Computed values

[r2SCAN with HSE06 band edges] Hf2Au on Ge(001) (remark: this method failed its lab check): electron barrier = 0.57 eV, hole barrier = 0.08 eV